Simulation summary

4H-AlN by DFT (r2SCAN) -> strongest infrared line 670 cm-1, strongest infrared line's intensity 1332 km/mol, total infrared intensity 2080 km/mol, highest polar longitudinal frequency 917 cm-1 [experimental value: AlN (hexagonal, P63mc): zone-centre LO phonon 890 cm⁻¹ (single crystal, A1, infrared spectroscopy)]
ZrTaCo4 (F-43m) by DFT (r2SCAN) -> states at Fermi level with spin-orbit coupling 0.87 per eV per atom, cohesive energy with spin-orbit coupling 5.39 eV/atom
BaAgBi (P63/mmc) by r2SCAN+rVV10 -> bulk modulus 41 GPa
a-La18.18Si18.18O63.64 (at.%), La-site Sr (SrLa) by hybrid DFT (HSE06) (remark: this method failed its lab check; a learned potential made the glass) -> standard deviation over sites of the transition level above valence band (0/-1) 0.17 eV
Ba3InZn2 (P4/mmm, no. 123) by DFT (r2SCAN) -> elastic constant (C11) 38.3 GPa, elastic constant (C12) 14.2 GPa, elastic constant (C13) 16.5 GPa, elastic constant (C33) 38.5 GPa, elastic constant (C44) 19.1 GPa, elastic constant (C66) 19.7 GPa
farringtonite-type Co2MgO8P2, at 600 K by r2SCAN+U -> cubic forces at classical thermal displacements percent of harmonic 19, four phonon percent of heat carrying phonons scattering 20, tunnelling percent of conductivity 23
CaCrLaO6Sn (Pc, no. 7) by r2SCAN+U -> shear modulus 88.7 GPa, Young's modulus 228 GPa, Poisson ratio 0.29, density 6.06 g/cm³, hydrostatic bulk modulus 177 GPa, universal anisotropy index 0.04
KNbO3 (100)/PbZrO3 (001) heterojunction, coincidence cell 2 by r2SCAN+rVV10 with HSE06 band edges -> valence offset (film less substrate) -1.63 eV, conduction offset (film less substrate) -1.87 eV
CuO2Zr4 (Cmcm, no. 63) by DFT (r2SCAN) -> states at the Fermi level per eV per atom of its element (Zr 4d) 0.66, states at the Fermi level per eV per atom of its element (Cu 3d) 0.12, states at the Fermi level per eV per atom of its element (O 2p) 0.056
Th7Pb (Fm-3m) by DFT (r2SCAN) -> formation energy -0.10 eV per atom
CoCuNi2 (P4/mmm, no. 123) by PBEsol+DMFT -> theoretical band gap 0.00 eV
KGeO (I4/mmm) by DFT-PBEsol -> formation energy -0.94 eV per atom
GeN (Pnnm) by DFT (r2SCAN) -> net magnetic moment 0.00 μB per atom
ordered AlAs0.5Sb0.5 (P4/nmm, no. 129) by PET-OMat-S (machine-learned potential) -> lowest optical phonon at the zone centre (negative if imaginary) 40.79 cm⁻¹
In2K3O6Sc (C2/m, no. 12) by r2SCAN shifted to the HSE06 gap -> onset of direct absorption at 1 per μm 4.58 eV, theoretical onset above band gap 0.35 eV, onset of direct absorption at 10 per μm 5.09 eV, direct absorption at 589 nm 0.00 per μm, efficiency of an ideal solar cell 0.5 μm thick by direct absorption 0.0 %
Mg3Pd4Sn (I4/mmm, no. 139) by DFT (r2SCAN) -> resistivity times mean free path along worst axis 10.1 ×10⁻¹⁶ Ω m²